First-principles data

[DFT-LDA] rock-salt SnTe: cell volume V = 241.1 Å³, number of formula units Z = 4
[r2SCAN+rVV10] Hf₄NaSr₂Zn₁₂ (space group R3m, rhombohedral): cell volume V (hexagonal axes, Z = 3) = 1162 Å³
[r²SCAN] GePdTi (space group Pnma, orthorhombic): cell volume V = 185.6 Å³, number of atoms in the cell = 12, volume per atom = 15.47 Å³
[r2SCAN+rVV10] InPaF8 (space group P-4): cell volume V (10 atoms) = 118.6 Å³
[r²SCAN] Ge₄HfMoNi₂ (space group P4mm, tetragonal): cell volume V (8 atoms) = 119.5 Å³
[HSE] GeLa₃S₂ (space group P-3m1, trigonal): cell volume V = 163.9 Å³, number of formula units Z = 1
[GGA-PBE] Cs₂O₂Pd (space group Cmcm, orthorhombic): cell volume V = 512.4 Å³, number of atoms in the cell = 20
[HSE] CaS₄Sr₃ (space group Pm-3m, cubic): cell volume V = 211.8 Å³, number of formula units Z = 1, volume per atom = 26.48 Å³